With r²SCAN, we obtain for CrPm6Si2S14 (space group P1, no. 1) a Bader volume averaged over Pm sites of 18.1 Å3, a Bader volume averaged over Cr sites of 11.3 Å3, a Bader volume averaged over Si sites of 5.3 Å3 and a Bader volume averaged over S sites of 26.8 Å3.

With r2SCAN+U, we obtain for MoCu2PbO6 (space group Pbca, no. 61) a mean atomic volume of 14.0 A^3/atom.

With r²SCAN, we obtain for RbTi2O4 (space group P-1) a total magnetic moment per atom of 0.00 μB per atom.

Calculations on Ba2Ag2SeTeH2 (space group P4mm) with HISS+SOC yield a compression modulus of 39 GPa.

With r²SCAN, we obtain for Pt7Sc3Si4 (space group C2/m, no. 12) an E_f of -1.12 eV/atom.

With r²SCAN, we obtain for the (110) facet of AlTi5Sb2 (space group I4/mcm, no. 140) (Ti2Sb2 termination above 2 Ti) a workfunction of 3.97 eV.

Calculations on Mn3AcRa4O12 (space group R-3m, no. 166) with r2SCAN+U yield an unscreened plasma frequency of 0.74 eV, an rms Fermi velocity ⟨v_F²⟩^(1/2) of 0.85 ×10⁵ m/s, a bulk resistivity × electron mean free path of 85.2 ×10⁻¹⁶ Ω m², a ħω_p,min of 0.53 eV, a maximum plasma frequency of 0.82 eV and a ρλ product along the best axis of 70.0 ×10⁻¹⁶ Ω m².

Calculations on RhPb2LiO6 (space group P21/c, no. 14) with r²SCAN yield a nearest-neighbour Rh–O distance of 1.98 Å, a nearest-neighbour Li–O distance of 2.02 Å and a nearest-neighbour Pb–O distance of 2.21 Å.

Calculations on IrV2C (space group R-3m, no. 166) with r²SCAN yield a R at λ = 450 nm of 64 %, a R at λ = 550 nm of 62 %, a R at λ = 633 nm of 64 % and a R at λ = 650 nm of 65 %.

Calculations on Zn6CuNi (space group I4/mmm, no. 139) with r²SCAN yield a lightness (L*) of 83, a CIELAB red-green coordinate a* of -4, a b* of -2 and a C* of 5.

With MEAM (force field), we obtain for Pd7Al (space group I4/mmm) (+1.6% biaxial strain in the (001) plane) a mean atomic volume of 14.5 A^3/atom.

Calculations on La2LuAlS6 (space group R3) with PBEsol yield a harmonic mean of the directional hole effective masses of 0.510 m_e, a Voigt–Reuss–Hill shear modulus of 23.81 GPa, a VRH Young's modulus of 62.76 GPa, a c11 of 124.5 GPa and a c12 of 72.76 GPa.